Computed values

Ac₃Al₃Si₃O₁₂N₂ [No. 5] by r2SCAN -> magnetic moment 0.00 μB per formula unit
SrMnHgGa₂ [No. 123] by PBEsol (remark: another spin order may be lower) -> magnetic moment 0.72 μB per formula unit
vacancy-ordered double perovskite Cs₂TiI₆ by r2SCAN+rVV10 -> magnetic moment 0.00 μB per formula unit
CoGeNS₂ [No. 164] by r2SCAN+rVV10 -> magnetic moment 0.00 μB per formula unit
PuZn2 [Fd-3m] by PBEsol+SOC (remark: other calculations of this phase find no net moment) -> magnetic moment 4.91 μB per formula unit
YBiHf₂O₈ [No. 1] by r2SCAN -> magnetic moment 0.00 μB per formula unit
Heusler Co₂FeGe by AM05 -> magnetic moment 5.4 μB per formula unit
Sc2B2C [R-3m] by r2SCAN+rVV10 -> magnetic moment 0.00 μB per formula unit
NiPd(BO3)2 [R-3] by r2SCAN+U -> magnetic moment 0.00 μB per formula unit
KSc₄O₂N₃ [No. 166] by r2SCAN+rVV10 -> magnetic moment 0.00 μB per formula unit
AuAgCo₆In₄ [No. 156] by PBEsol (remark: another spin order may be lower) -> magnetic moment 7.26 μB per formula unit
LaBiMn₂O₆ [No. 146] by r2SCAN -> magnetic moment 8.0 μB per formula unit
Ba₂YZrO₆ [No. 12] by r2SCAN -> magnetic moment 1.0 μB per formula unit
Sc₄TiN₅ [No. 71] by PBEsol -> magnetic moment 0.00 μB per formula unit
CeAgGe [No. 186] by r2SCAN (remark: other calculations of this phase find no net moment) -> magnetic moment 1.02 μB per formula unit
ZrMnNi₄ [No. 216] by r2SCAN -> magnetic moment 5.11 μB per formula unit
Ca₃Zn₄Ga₇ [No. 71] by r2SCAN -> magnetic moment 0.00 μB per formula unit
Li₂LaCeSe₄ [No. 10] by r2SCAN+rVV10 -> magnetic moment 1.00 μB per formula unit
A15 Nb₃Pb [No. 223] by vdW-DF2 -> magnetic moment 0.00 μB per formula unit
Rb2KRuF6 [Fm-3m] by MN15-L (remark: another spin order may be lower) -> magnetic moment 1.0 μB per formula unit
CsVTeO₅ [No. 14] by r2SCAN -> magnetic moment 0.00 μB per formula unit
beta-Ni₂As₂O₇ by r2SCAN -> magnetic moment 0.00 μB per formula unit
LaCu4Ti2TaO12 [P-1] by r2SCAN+U -> magnetic moment 0.00 μB per formula unit
H₆NiO₃F₃ [No. 160] by r2SCAN (remark: another spin order may be lower) -> magnetic moment 1.00 μB per formula unit
TiVS2Se2 [P2/m] by PBE+D3(BJ) (remark: another spin order may be lower) -> magnetic moment 0.55 μB per formula unit
MgCdSe₂ [No. 33] by r2SCAN+rVV10 -> magnetic moment 0.00 μB per formula unit
CrRh₃Pt₂ [No. 65] by r2SCAN -> magnetic moment 0.00 μB per formula unit
Li₂Cr₂Si₂O₁₁ [No. 1] by r2SCAN -> magnetic moment 0.00 μB per formula unit
Li₁₁Ga₄C₂₄ [No. 164] by r2SCAN -> magnetic moment 0.00 μB per formula unit
BaAl₂Si₂ [No. 164] by r2SCAN -> magnetic moment 0.00 μB per formula unit
Ti₄Mo₃Zn [No. 99] by PBE -> magnetic moment 0.00 μB per formula unit
Re₁₂Co₁₂Al₅ [No. 217] by PBE (remark: another spin order may be lower) -> magnetic moment 8.06 μB per formula unit